Simulation summary

HISS+SOC run on Au4CuGaAs in P4/mmm (remark: doubtful: it relaxed to a cell whose proportions differ from the given one's by over 8%) finished: cell volume V (7 atoms) = 121.6 Å³
B1WC run on orthorhombic In2Al2PAsSb2 in No. 42 finished: cell volume V = 873.1 Å³, number of formula units Z = 4
DFT (r2SCAN) run on rock-salt InN in Fm-3m finished: unit cell volume = 100.8 Å³, number of formula units Z = 4
DFT (r2SCAN) run on orthorhombic CoCr2B2 in No. 71 finished: unit-cell volume = 86.05 Å³, number of atoms in the cell = 10